Simulation summary

r2SCAN+U run on BaCaFe4O8 (P-31m), (0001) surface, ending in half a plane of BaO2 over 2 Fe finished: outward shift δz of outer Ba atoms with respect to mid-slab = -0.16 Å
r²SCAN run on Y2Cu(SO4)2(TeO3)2 (P-1), (011) surface, ending in half a plane of O over half a plane of S2O2, O, half a plane of O and Y finished: outward shift δz of outer O atoms with respect to mid-slab = -0.09 Å
r²SCAN run on CeAu4Si2 (Cmmm), (010) surface, ending in 2 Au over Si finished: outward shift δz of outer Au atoms with respect to mid-slab = -0.11 Å
r²SCAN run on stillwellite-type CaBPO5(01-12), outermost layer BO2, subsurface O finished: outward shift δz of outer B atoms with respect to mid-slab = -0.42 Å, outward shift δz of outer O atoms with respect to mid-slab = -0.31 Å
r2SCAN+rVV10 run on KOH·4H2O(100) (P21/c), outermost layer H, subsurface OH2 finished: outward shift δz of outer H atoms with respect to mid-slab = 0.24 Å
r2SCAN+rVV10 run on C7H8BNO2 (P212121), (001) surface, ending in H over CH, H, H, CO, H, BO, C, HN and CH finished: outward shift δz of outer H atoms with respect to mid-slab = 0.04 Å
r²SCAN run on Pd2NdSi2(103) (I4/mmm), outermost layer Pd, subsurface Si finished: outward shift δz of outer Pd atoms with respect to mid-slab = -0.27 Å
r²SCAN run on L21 FeCo2Si(100), outermost layer half a plane of FeSi, subsurface 2 Co finished: outward shift δz of outer Fe atoms with respect to mid-slab = -0.11 Å, outward shift δz of outer Si atoms with respect to mid-slab = -0.21 Å
r²SCAN run on NbP2(10-1) (C2/m), outermost layer P, subsurface P and Nb finished: outward shift δz of outer P atoms with respect to mid-slab = -0.09 Å
r²SCAN run on NdMgSn (I4/mmm), (101) surface, ending in half a plane of Mg over Nd finished: outward shift δz of outer Mg atoms with respect to mid-slab = -0.16 Å
r²SCAN run on U2SbN2 (I4/mmm), (103) surface, ending in N over U2Sb finished: outward shift δz of outer N atoms with respect to mid-slab = -0.04 Å
r²SCAN run on tetragonal Na3PS4(100), outermost layer S, subsurface S and Na3P finished: outward shift δz of outer S atoms with respect to mid-slab = -0.03 Å
r²SCAN run on TiPo (P63/mmc), (0001) surface, ending in half a plane of Po over Ti finished: outward shift δz of outer Po atoms with respect to mid-slab = -0.43 Å
r2SCAN+U run on double perovskite MoMnBa2O6(100), outermost layer half a plane of Ba, subsurface O finished: outward shift δz of outer Ba atoms with respect to mid-slab = -0.31 Å
r²SCAN run on ZnAl2Se4 (I-4), (110) surface, ending in half a plane of AlSe2 over ZnAlSe2 finished: outward shift δz of outer Se atoms with respect to mid-slab = -0.01 Å, outward shift δz of outer Al atoms with respect to mid-slab = -0.46 Å
r²SCAN run on Pt2BaO6(10-11) (P-31m), outermost layer 2 O, subsurface Pt finished: outward shift δz of outer O atoms with respect to mid-slab = -0.04 Å
r²SCAN run on Fe3Zr2Ge(0001) (P63/mmc), outermost layer half a plane of Ge, subsurface Zr finished: outward shift δz of outer Ge atoms with respect to mid-slab = -0.01 Å
r²SCAN run on IrFeZnO6(10-10) (P-31c), outermost layer FeO2 (out of FeIrO4), subsurface IrO2 (out of FeIrO4) and Zn2O4 finished: outward shift δz of outer O atoms with respect to mid-slab = 0.00 Å, outward shift δz of outer Fe atoms with respect to mid-slab = -0.31 Å
r2SCAN+rVV10 run on BaSbSe2F(011) (P-1), outermost layer Ba, subsurface Se finished: outward shift δz of outer Ba atoms with respect to mid-slab = -0.32 Å
r²SCAN run on tetragonal MoFeSr2O6(001) (I4/m), outermost layer half a plane of Sr2O2, subsurface FeMoO4 finished: outward shift δz of outer O atoms with respect to mid-slab = -0.01 Å, outward shift δz of outer Sr atoms with respect to mid-slab = -0.42 Å
r²SCAN run on monoclinic wolframite-type CuWO4 (P2/c), (011) surface, ending in O over Cu finished: outward shift δz of outer O atoms with respect to mid-slab = -0.16 Å
r²SCAN run on ZrBaSi2O7(100) (P21/c), outermost layer O, subsurface O and Si finished: outward shift δz of outer O atoms with respect to mid-slab = -0.11 Å
r²SCAN run on cubic InSc3(111), outermost layer InSc3, subsurface InSc3 finished: outward shift δz of outer Sc atoms with respect to mid-slab = -0.03 Å, outward shift δz of outer In atoms with respect to mid-slab = -0.05 Å
r²SCAN run on TaB(010) (Cmcm), outermost layer Ta, subsurface B finished: outward shift δz of outer Ta atoms with respect to mid-slab = -0.01 Å